According to DFT-PBEsol, orthorhombic ordered Ge0.375Si0.625 [Cmm2, No. 35] has a volume of the unit cell (16 atoms) of 337.5 Å³. According to DFT-r2SCAN, Pd2Pt7AuAg [Cm] has a cell volume of 342.7 Å³, a number of atoms in the cell of 22 and a volume per atom of 15.58 Å³. According to r2SCAN+rVV10, orthorhombic yttrium(III) telluride (Y2Te3) [Fddd, No. 70] has a unit cell volume of 2779 Å³ and a number of atoms in the cell of 80. According to BEEF-vdW, cesium silver bismuth bromide double perovskite has a volume of the unit cell (Z = 4) of 1575 Å³. At the DFT-r2SCAN level, AlPdAu6 [I4/mmm] shows a unit cell volume (16 atoms) of 268.2 Å³. According to PET-OMAD-S (machine-learned potential), Ba2AuBi [Fm-3m] has a volume of the conventional unit cell (Z = 4) of 555.4 Å³. At the PET-OMat-S (machine-learned potential) level, tetragonal ScTiFe2C [P4/mmm, No. 123] shows a cell volume V (Z = 1) of 62.39 Å³. According to DFT-PBE, NiAs-type chromium antimonide has a unit cell volume (Z = 2) of 81.84 Å³. At the r2SCAN+SOC level, trigonal LaPt2ZnSi2 [P-3m1, No. 164] shows a unit cell volume of 108.7 Å³ and a number of atoms in the cell of 6. At the BLYP level, antifluorite rubidium sulfide shows a cell volume V (Z = 4) of 508.3 Å³. According to DFT-PBEsol, rhombohedral Ni4Ga3Ge [R3, No. 146] has a cell volume (hexagonal axes) of 292.6 Å³, a number of atoms in the cell of 24 and a volume per atom of 12.19 Å³. At the DFT-r2SCAN level, hexagonal AgNiZn [P-62m, No. 189] shows a cell volume V of 127.8 Å³ and a number of formula units Z of 3. According to DFT-r2SCAN, rock-salt TiC [Fm-3m] has a unit cell volume (Z = 4) of 81.35 Å³. According to SevenNet-l3i5 (machine-learned potential), HfTiO4 [I-4m2] has a unit cell volume (12 atoms) of 155.5 Å³ and a volume per atom of 12.96 Å³. At the BLYP level, tetragonal Y3Ir2Zn [P4/mmm, No. 123] shows a conventional cell volume (6 atoms) of 130.1 Å³. At the DFT-PBEsol level, tetragonal NbV3Au4 [I4/mmm, No. 139] (remark: doubtful) shows a conventional cell volume of 248.9 Å³ and a number of formula units Z of 2. At the DFT-HSE06 level, Cu2CdGeS3Se [Cm] shows a unit cell volume of 334.1 Å³ and a number of atoms in the cell of 16. At the optB86b-vdW level, trigonal ordered Na0.5Li0.5BeP [P-3m1, No. 164] shows a unit cell volume of 92.26 Å³, a number of atoms in the cell of 6 and a volume per atom of 15.38 Å³. According to SCAN, rock-salt yttrium monoselenide has a volume of the conventional unit cell of 190.3 Å³ and a number of atoms in the cell of 8. According to PET-OMat-S (machine-learned potential), Ag2SiSe3 [C2/c] has a unit cell volume (Z = 4) of 623.4 Å³. According to MACE-MPA-0 (machine-learned potential), rhombohedral Ti2Mo2C3N [R-3m, No. 166] has a cell volume V (hexagonal axes, Z = 3) of 241.5 Å³ and a volume per atom of 10.06 Å³. At the PET-OMAD-S (machine-learned potential) level, monoclinic BaSrPd2Ag [C2, No. 5] shows a volume of the unit cell of 245.7 Å³, a number of formula units Z of 2 and a volume per atom of 24.57 Å³. According to DFT-r2SCAN, LuTa2C3 [C2/m] has a volume of the unit cell of 285.8 Å³, a number of atoms in the cell of 24 and a volume per atom of 11.91 Å³. According to r2SCAN+D3(BJ), NiAs-type magnesium selenide has a volume of the conventional unit cell of 80.67 Å³ and a number of formula units Z of 2.